Calculations on monoclinic K2Ti2O5 (potassium titanium oxide) (space group C2/m) with an optimally tuned hybrid (PBE-based) yield a computed optimally tuned hybrid-functional separation between the lowest direct gap and the fundamental gap of 0.02 eV, an optimally tuned α_SR of 24.8 % and a spread Ω of the Wannier function used in the optimal tuning of 1.12 Å².